## CsAg3S2 (space group No. 166)
DFT-r2SCAN results
unit cell volume (hexagonal axes): 621.9 Å³
number of formula units Z: 3

## CdHg3S2Se2 (space group No. 156)
Stillinger-Weber (force field) results
unit cell volume: 212.0 Å³
number of formula units Z: 1

## Ti2TaHfSi4 (space group Pmmm)
DFT-PBE results
unit cell volume: 126.2 Å³
number of atoms in the cell: 8

## In2GaAlP3Sb (space group Cm)
DFT-r2SCAN results
unit cell volume (16 atoms): 400.3 Å³

## Hf6IrSn2 (space group No. 189)
DFT-r2SCAN results
unit cell volume (9 atoms): 190.6 Å³

## ZnGeSe3 (space group No. 148)
r²SCAN+D3(BJ) results
unit cell volume (hexagonal axes, 30 atoms): 672.2 Å³

## Ga4Sb3P (space group P-43m)
DFT-PBEsol results
unit cell volume: 210.1 Å³
number of atoms in the cell: 8

## TiPt2S2Se4 (space group No. 156)
r²SCAN+D3(BJ)-ATM results
unit cell volume: 189.6 Å³
number of formula units Z: 1

## Na2Cu5S5 (space group R3m)
DFT-r2SCAN results
unit cell volume (hexagonal axes, Z = 3): 623.9 Å³

## Ba3AgAu3In2 (space group Cm)
PET-MAD-S 1.6 (machine-learned potential) results
unit cell volume (Z = 2): 530.9 Å³
volume per atom: 29.49 Å³

## Hf3ZrC3N (space group No. 221)
DFT-r2SCAN results
unit cell volume: 99.28 Å³
number of atoms in the cell: 8

## Hf3ZrO8 (space group No. 71)
SevenNet-0 (machine-learned potential) results
unit cell volume: 308.9 Å³
number of atoms in the cell: 24
volume per atom: 12.87 Å³

## Ti3CrCN3 (space group No. 8)
DFT-r2SCAN results
unit cell volume (Z = 2): 151.4 Å³

## Mo2IrCo (space group No. 123)
DFT-r2SCAN results
unit cell volume (4 atoms): 55.30 Å³

## K4U3HfS8 (space group No. 166)
r²SCAN+rVV10 results
unit cell volume (hexagonal axes, Z = 3): 1208 Å³

## Cd4SbAsI2 (space group No. 82)
PET-MAD-S 1.6 (machine-learned potential) results
unit cell volume (Z = 2): 576.9 Å³